First-principles data

r2SCAN meta-GGA gives Ba₄Te₃ in R3̄m a density of 4.47 g/cm³, an energy above competing phases of 38 meV/atom, a cohesive energy of 3.92 eV/atom and a states at Fermi level of 0.25 per eV per atom.
r²SCAN+rVV10 predicts that amorphous Al43Y38Hf19 oxide (remark: a learned potential made the glass) has a density of 5.32 g/cm³.
r2SCAN meta-GGA predicts that Ca2Ce4HfN8 in I4/mmm has a density of 6.54 g/cm³ and a cohesive energy of 5.80 eV/atom.
r²SCAN+rVV10 gives monoclinic ScBiO₃ a density of 7.40 g/cm³, an energy above competing phases of 19 meV/atom and a cohesive energy of 5.67 eV/atom.
r2SCAN meta-GGA gives BiCd₄O₁₀B₃ in Cm a density of 6.42 g/cm³.
r2SCAN meta-GGA predicts that NiCu₂SiSe₂Te₂ in C2 has a density of 5.794 g/cm³, a mean distance to the nearest neighbour of 2.385 Å, a lattice constant a of 12.53 Å, a lattice constant b of 5.646 Å, a lattice constant c of 5.644 Å and a β of the conventional cell of 115.8 °.
r2SCAN meta-GGA gives PtFe₂ in I4/mmm a density of 12.83 g/cm³, an energy above competing phases of 51 meV/atom, a cohesive energy of 5.20 eV/atom and a states at Fermi level of 0.86 per eV per atom.
r2SCAN meta-GGA gives PdCo in Cmcm a density of 10.46 g/cm³, an energy above competing phases of 50 meV/atom, a cohesive energy of 4.38 eV/atom and a states at Fermi level of 0.59 per eV per atom.
r2SCAN meta-GGA predicts that GaRa₃N₃ in Cmcm has a density of 7.90 g/cm³, an energy above competing phases of 75 meV/atom and a cohesive energy of 3.52 eV/atom.
r²SCAN+rVV10 gives orthorhombic SiP₂ in Pbam a density of 2.41 g/cm³, an energy above competing phases of 23 meV/atom and a cohesive energy of 4.12 eV/atom.
rev-vdW-DF2 gives Ga₂TeSe₂ in I4₁md a density of 4.90 g/cm³ and an energy above competing phases of -1 meV/atom.
r2SCAN meta-GGA predicts that TaSn₂Tl₂O₅ in Cmmm has a density of 7.17 g/cm³, an energy above competing phases of 234 meV/atom, a cohesive energy of 4.85 eV/atom and a states at Fermi level of 0.20 per eV per atom.
r²SCAN+rVV10 gives melt-quenched amorphous Sn₀.₇₁Mg₀.₂₉O₁.₇₁ (remark: a learned potential made the glass) a density of 5.875 g/cm³, a Young's modulus of 134.758 GPa, a mean coordination of the cations of 5.650, a mean bond length of 2.063 Å and a formation energy of -2.015 eV/atom.
DFT (PBEsol) predicts that ordered Cd₀.₇₅Zn₀.₂₅S in R3m has a density of 4.717 g/cm³, a mean distance to the nearest neighbour of 2.446 Å, a lattice constant a of 4.030 Å, a lattice constant c of 39.85 Å and a mean distance from the Cd site to its 4 nearest neighbours of 2.507 Å.
r2SCAN meta-GGA predicts that Rh4Ti6N5 in P-3m1 (no spin) has a density of 7.59 g/cm³, a cohesive energy of 6.25 eV/atom and a states at Fermi level of 0.637 per eV per atom.
HSE06 hybrid DFT predicts that V₈CdMg₇O₁₆ in P1̄ has a density of 4.99 g/cm³ and an energy above competing phases of 94 meV/atom.
r2SCAN meta-GGA gives GaCd₂F₇ in C2/m a density of 5.70 g/cm³, an energy above competing phases of 80 meV/atom and a cohesive energy of 3.69 eV/atom.
Measurements on AlAs (F-43m) find a density of 3.73 g/cm³ (300 K) and a cohesive energy of 178 kcal/mol (four-coordinate structure). r²SCAN+rVV10 predicts that zinc blende AlAs in F4̄3m has a density of 3.72 g/cm³, an energy above competing phases of -608 meV/atom and a cohesive energy of 4.01 eV/atom.
r2SCAN meta-GGA predicts that Sn₃InBaCs₃ in C2/c has a density of 4.78 g/cm³, an energy above competing phases of 51 meV/atom and a cohesive energy of 2.46 eV/atom.
DFT (PBEsol) predicts that Ti3Pt2Ni in P21/m has a density of 11.18 g/cm³, a mean distance to the nearest neighbour of 2.567 Å, a lattice constant a of 5.274 Å, a lattice constant b of 4.328 Å, a lattice constant c of 7.814 Å and a β of the conventional cell of 99.45 °.
r2SCAN meta-GGA predicts that Ru₂NaRb₃O₈ in P3̄m1 has a density of 4.03 g/cm³, an energy above competing phases of 1 meV/atom and a cohesive energy of 4.23 eV/atom.
Experimentally, Sc2S3 (Fddd) has a cohesive energy of 5.71 eV per atom (heats of formation). Experimentally, Sc2S3 (orthorhombic, Fddd) has a density of 2.91 g/cm³ (298 K). r2SCAN meta-GGA gives Sc2S3 in Immm a density of 2.87 g/cm³ and a cohesive energy of 5.57 eV/atom.
r2SCAN meta-GGA gives Na3Cd2SbO6 in C2/c a density of 5.64 g/cm³, an energy above competing phases of -34 meV/atom and a cohesive energy of 3.75 eV/atom.
r2SCAN meta-GGA predicts that B₅PAs₂Sb₂ in I4̄m2 has a density of 5.316 g/cm³, a mean distance to the nearest neighbour of 2.102 Å, a lattice constant a of 3.475 Å, a lattice constant c of 24.76 Å and a mean distance from the B site to its 4 nearest neighbours of 2.136 Å.